KAlSe2 (I-42d, #122)
functional: LAK
hole mass (harmonic mean over directions): 0.831 m_e

BaCo2V2O8 (barium cobalt vanadate) (I41/acd, #142)
functional: r2SCAN+U and HSE06
strongest infrared line: 759 cm-1
strongest infrared line's intensity: 4067 km/mol
total infrared intensity: 10332 km/mol
highest polar longitudinal frequency: 904 cm-1

IrO2 (P42/mnm)
functional: LDA
density of states within about 0.2 eV of the Fermi level: 0.471 states/eV per atom

SrMgO2 (Pnma, #62), p-type carriers
functional: HSE06 + spin-orbit coupling
highest power factor over relaxation time (300 K): 20 ×10¹⁰ W/(m K² s)
highest power factor over relaxation time (600 K): 35 ×10¹⁰ W/(m K² s)
highest power factor over relaxation time (900 K): 42 ×10¹⁰ W/(m K² s)